Calculated properties

With r2SCAN, we obtain for orthorhombic NiGe (space group Pnma) (+2% uniaxial strain along [001]) (remark: without LO-TO splitting) a top optical phonon of 277 cm⁻¹.
Calculations on the barium indium oxide Ba₁₁In₆O₃ (space group I4/mcm, No. 140) with r2SCAN (remark: without LO-TO splitting) yield a top optical phonon of 282 cm⁻¹.
With LDA, we obtain for BrPTe (space group P3m1, No. 156) (remark: without LO-TO splitting) a top optical phonon of 338 cm⁻¹.
With PBEsol, we obtain for the Cr-Co-Al compound CrCo₂Al (space group Fm3̄m, No. 225) (remark: without LO-TO splitting) a top optical phonon of 362 cm⁻¹.
With r²SCAN+U, we obtain for CaNi2O3(O2) (space group Pmmn) (remark: without LO-TO splitting) a top optical phonon of 837 cm⁻¹.
Calculations on ordered GeAs₀.₂₅P₀.₇₅ (space group I4mm, No. 107) (at 9 GPa) with HSE06 (remark: without LO-TO splitting) yield a top optical phonon of 368 cm⁻¹.
With PBEsol, we obtain for half-Heusler IrNbSn (remark: without LO-TO splitting) a top optical phonon of 197 cm⁻¹.
With PBEsol, we obtain for BaSrSbBr (space group R3m) (remark: without LO-TO splitting) a top optical phonon of 126 cm⁻¹.
Calculations on the calcium zinc antimonide Ca₂ZnSb₂ (space group Ibam, No. 72) with r²SCAN+rVV10 (remark: without LO-TO splitting) yield a top optical phonon of 209 cm⁻¹.
With r2SCAN, we obtain for UNi2Sn (space group Fm-3m) (remark: has imaginary modes; without LO-TO splitting) a top optical phonon of 156 cm⁻¹.
With r2SCAN, we obtain for the cesium protactinium oxide Cs₄Pa₃O₁₀ (space group I4/mmm, No. 139) (remark: without LO-TO splitting) a top optical phonon of 628 cm⁻¹.
With r2SCAN, we obtain for AsCs₂NaO₄ (space group P2₁/m, No. 11) (remark: without LO-TO splitting) a top optical phonon of 814 cm⁻¹.